First-principles data

With r2SCAN meta-GGA, we obtain for RbCuF3 in P4/mbm an electron effective mass m* of 3.40 m_0.

Measurements on K2Sn2S5 (C2/c) find a band gap of 2.36 eV (monoclinic). Calculations on K2Sn2S5 in C2/c with r2SCAN with spin–orbit coupling yield an Eg (r2SCAN+SOC) of 1.91 eV.

Calculations on Sm on the Sr site in AlP3Sr3 in Cmce, orthorhombic (site 8f at 0 0.17 0.15) with r2SCAN+rVV10 with HSE06 band edges (remark: 4f levels left out) yield a (+1/0) charge transition level above the VBM of 1.76 eV and a (+1/0) charge transition level below the CBM of 0.03 eV.

With r2SCAN meta-GGA, we obtain for EuIrO6Sr3 in R-3c, rhombohedral a size of the spin moment per europium atom with spin-orbit interaction included of 6.12 μB.

Calculations on Co5In6 in Immm, orthorhombic with r2SCAN meta-GGA yield a Fermi-level DOS projected onto Co 3d orbitals (per eV per Co atom) of 0.65, a Fermi-level DOS projected onto In 5s orbitals (per eV per In atom) of 0.019 and a Fermi-level DOS projected onto In 5p orbitals (per eV per In atom) of 0.14.

Calculations on Co3Mg2O8 in P-1, triclinic (at 300 K) with r2SCAN+U yield a median mean free path of heat-carrying phonons of 56 nm, a median velocity of the phonons responsible for heat conduction of 4.5 km/s and a median τph (heat carriers) of 11 ps.

With HSEsol, we obtain for Al4Br6CO in R3m, rhombohedral (on the lattice of CAl4Cl6O) a calculated energy gap of 2.80 eV.

With HSE06 hybrid DFT, we obtain for Cs3Sb2Tm in Ibam, orthorhombic (remark: 4f levels left out) a calculated energy gap of 1.27 eV.